cubic MoTi [Pm-3m, No. 221] | DFT (r2SCAN) | volume of the unit cell: 31.36 Å³ | number of formula units Z: 1
Ti2Rh [I4/mmm] | DFT-PBEsol | volume of the unit cell (6 atoms): 89.11 Å³ | volume per atom: 14.85 Å³
hexagonal CuNbZn [P-6m2, No. 187] | revTPSS | volume of the unit cell (3 atoms): 42.42 Å³ | volume per atom: 14.14 Å³
rhombohedral ordered Sn0.9Si0.1 [R3m, No. 160] | PET-OMat-S (machine-learned potential) | volume of the unit cell (hexagonal axes): 1051 Å³ | number of atoms in the cell: 30
Ti2MoFe4Sn [P4/mmm] | DFT (r2SCAN) | volume of the unit cell: 111.8 Å³ | number of atoms in the cell: 8 | volume per atom: 13.97 Å³
orthorhombic AlBaSn2 [Cmcm, No. 63] | DFT (r2SCAN) | volume of the unit cell (Z = 4): 488.6 Å³
orthorhombic Al4AuCo2 [Imm2, No. 44] | HSE03 | volume of the unit cell: 189.9 Å³ | number of formula units Z: 2
CaYMn2O6 [Pmn21] | DFT (r2SCAN) | volume of the unit cell: 214.2 Å³ | number of formula units Z: 2
hexagonal titanium trialuminide [P63/mmc, No. 194] | PET-OMat-S (machine-learned potential) | volume of the unit cell (Z = 2): 127.5 Å³ | volume per atom: 15.94 Å³
tetragonal Na4OPd2 [I4/mmm, No. 139] | DFT (r2SCAN) | volume of the unit cell: 675.4 Å³ | number of formula units Z: 6 | volume per atom: 16.08 Å³
trigonal BiI2La2 [P-3m1, No. 164] | vdW-DF-cx | volume of the unit cell (Z = 1): 195.7 Å³ | volume per atom: 39.13 Å³
monoclinic AsK3S11Ta2 [Cc, No. 9] | r2SCANh | volume of the unit cell (68 atoms): 1733 Å³ | volume per atom: 25.49 Å³
trigonal Ga3Pt2 [P-3m1, No. 164] | DFT-PBEsol | volume of the unit cell (5 atoms): 81.35 Å³
tetragonal tantalum arsenide [I41md, No. 109] | DFT-PBEsol | volume of the unit cell: 136.8 Å³ | number of atoms in the cell: 8
rhombohedral CrNSiTi [R3m, No. 160] | DFT-PBEsol | volume of the unit cell (hexagonal axes, Z = 3): 136.3 Å³
tetragonal CoFeNi2 [P4/mmm, No. 123] | hybrid DFT (HSE06) | volume of the unit cell (4 atoms): 45.29 Å³
orthorhombic Co4FePd [Pmm2, No. 25] | MACE-MPA-0 (machine-learned potential) | volume of the unit cell (Z = 1): 72.40 Å³
trigonal BaN2Sn2 [P-3m1, No. 164] | r2SCAN+rVV10 | volume of the unit cell: 101.4 Å³ | number of atoms in the cell: 5
hafnium lead carbide MAX phase | optB88-vdW | volume of the unit cell (8 atoms): 144.9 Å³
triclinic O7TiV2 [P-1, No. 2] | r2SCAN+U | volume of the unit cell: 361.0 Å³ | number of formula units Z: 2 | volume per atom: 18.05 Å³
tetragonal Cl6Cs4Hg [P4/mnc, No. 128] | r2SCAN+rVV10 | volume of the unit cell: 763.0 Å³ | number of formula units Z: 2 | volume per atom: 34.68 Å³
monoclinic FInO3Te [P21/c, No. 14] | HSE06+D3 | volume of the unit cell (Z = 4): 366.7 Å³
AuSi2Sb2 [C2/c] | DFT-PBEsol | volume of the unit cell: 448.2 Å³ | number of atoms in the cell: 20
tetragonal Ca2Hf2Ni11Pd [I4/mmm, No. 139] | DFT-PBEsol | volume of the unit cell (Z = 2): 423.1 Å³ | volume per atom: 13.22 Å³
orthorhombic LaMoN3 [Ama2, No. 40] | DFT (LDA) | volume of the unit cell: 309.7 Å³ | number of atoms in the cell: 20
ZnTe [F-43m] | r2SCAN+rVV10 | volume of the unit cell: 225.0 Å³ | number of atoms in the cell: 8
rock-salt tin monosulfide | DFT-PBE | volume of the unit cell: 203.4 Å³ | number of formula units Z: 4 | volume per atom: 25.43 Å³
orthorhombic Al4CoSc [Cmcm, No. 63] | DFT (r2SCAN) | volume of the unit cell (24 atoms): 382.6 Å³
orthorhombic KNaNiO3 [Cmcm, No. 63] | r2SCAN+U | volume of the unit cell (24 atoms): 315.1 Å³
monoclinic CoGe2La2 [C2/m, No. 12] | DFT (r2SCAN) | volume of the unit cell (20 atoms): 468.4 Å³ | volume per atom: 23.42 Å³
monoclinic Co3Ir5Ru4 [C2, No. 5] | MACE-MPA-0 (machine-learned potential) | volume of the unit cell: 324.4 Å³ | number of atoms in the cell: 24
tetragonal GaNbZr [P4/nmm, No. 129] | SG4 | volume of the unit cell: 110.7 Å³ | number of atoms in the cell: 6 | volume per atom: 18.45 Å³